Formula & Symmetry & Theory & Result \\
\hline
Sr₂Cu(SeO₃)₂Cl₂ & P2₁/c, No. 14 & DFT (r2SCAN) & elastic constant (C11) 135 GPa; elastic constant (C12) 32.3 GPa; elastic constant (C13) 42.1 GPa; elastic constant (C22) 82.6 GPa; elastic constant (C23) 40.2 GPa; elastic constant (C33) 64.4 GPa \\
YMnW₂O₈ & P1̄, No. 2 & r2SCAN+U & elastic constant (C11) 252 GPa; elastic constant (C12) 96.6 GPa; elastic constant (C13) 116 GPa; elastic constant (C22) 168 GPa; elastic constant (C23) 100 GPa; elastic constant (C33) 250 GPa \\
K2Zn2Si8O19 & C2 & DFT (r2SCAN) & elastic constant (C46) 4.9 GPa \\
KZnInCl₄ & P2₁/m, No. 11 & r2SCAN+rVV10 & elastic constant (C46) -1.4 GPa \\
Ba2Ca2P2O & I4/mmm & r2SCAN+rVV10 & elastic constant (C11) 119 GPa; elastic constant (C12) 33.3 GPa; elastic constant (C13) 23.4 GPa; elastic constant (C33) 97.5 GPa; elastic constant (C44) 24.4 GPa; elastic constant (C66) 54.2 GPa \\
SrMgH₄ & Cmc2₁, No. 36 & DFT (r2SCAN) & elastic constant (C44) 23.8 GPa; elastic constant (C55) 49.8 GPa; elastic constant (C66) 32.3 GPa \\
SrCrF₆ & R3̄, No. 148 & r2SCAN+U & elastic constant (C15) -11.8 GPa \\
Ba3SiF & C2/m & r2SCAN+rVV10 & elastic constant (C46) 2.2 GPa \\
Na₅VO₅ & Pbcm, No. 57 & DFT (r2SCAN) & elastic constant (C44) 28.1 GPa; elastic constant (C55) 36.3 GPa; elastic constant (C66) 21.3 GPa \\
Ti₃TaNb₄ & Immm, No. 71 & DFT (r2SCAN) & elastic constant (C44) 11.1 GPa; elastic constant (C55) 33.9 GPa; elastic constant (C66) 36.5 GPa \\
MgZrTi & Cmcm, No. 63 & DFT (r2SCAN) & elastic constant (C44) 50.3 GPa; elastic constant (C55) 67.3 GPa; elastic constant (C66) 52.1 GPa \\
Ca2MgZn3Sn4 & P-4m2 & DFT (r2SCAN) & elastic constant (C11) 78.7 GPa; elastic constant (C12) 48.3 GPa; elastic constant (C13) 27.3 GPa; elastic constant (C33) 115 GPa; elastic constant (C44) 25.4 GPa; elastic constant (C66) 18.9 GPa \\
C₁₂H₈Ca₂O₆ & P2₁/c, No. 14 & r2SCAN+rVV10 & elastic constant (C11) 121 GPa; elastic constant (C12) 24.8 GPa; elastic constant (C13) 34.6 GPa; elastic constant (C22) 49.4 GPa; elastic constant (C23) 27.8 GPa; elastic constant (C33) 60.1 GPa \\
FeGa2SnO6 & P1 & r2SCAN+U & elastic constant (C24) -15.9 GPa; elastic constant (C25) 3.7 GPa; elastic constant (C26) 0.7 GPa; elastic constant (C34) -4.1 GPa; elastic constant (C35) 9.0 GPa; elastic constant (C36) -2.9 GPa \\
BaMgZnAl₂ & Imm2, No. 44 & DFT (r2SCAN) & elastic constant (C44) 41.7 GPa; elastic constant (C55) 42.8 GPa; elastic constant (C66) 30.4 GPa \\
Tb2FeSi2 & C2/m & DFT (r2SCAN) & elastic constant (C46) 3.5 GPa \\